First-principles data

When Rb2Sn4TeBr8 (I4/m) is calculated with HSEsol, the energy of formation is -1.00 eV per atom.

When Pt4Au2Si7 (C2/m) is calculated with DFT (r2SCAN), the energy of formation is -0.40 eV per atom.